First-principles data

1. La₅Au₄Zn (space group P4/mmm, tetragonal): r²SCAN DOS(EF) 0.78 per eV per atom
2. MgAl₂SbAsSe₄ (space group R3m, rhombohedral): HSE06 theoretical lowest direct bandgap 1.72 eV
3. Mn₃Sn₂ (space group R3̄m, rhombohedral): r²SCAN density of states at the Fermi level with spin-orbit coupling 0.67 per eV per atom
4. Sc4RhCu3 (space group Pmmm): r²SCAN Sc 3d PDOS at EF (states/eV/Sc atom) 0.77, Rh 4d PDOS at EF (states/eV/Rh atom) 0.42, Cu 3d PDOS at EF (states/eV/Cu atom) 0.13
5. Re3Nb on amorphous ZrO2: r2SCAN with HSE06 band edges (remark: a learned potential made the glass; doubtful) ΦBp 3.905 eV
6. Ba₂VOF₆ (space group Cc, monoclinic): HSE06 theoretical lowest direct bandgap 3.54 eV
7. TlLaI (space group R3̄m, rhombohedral): r2SCAN+rVV10 distance to the convex hull 0.0 meV per atom, atomization energy per atom 3.80 eV per atom, density ρ 7.04 g/cm^3, spin-orbit-corrected formation energy per atom -1.147 eV per atom
8. D023 Cu₃Zn (space group I4/mmm, tetragonal): r²SCAN DOS(EF) 0.24 per eV per atom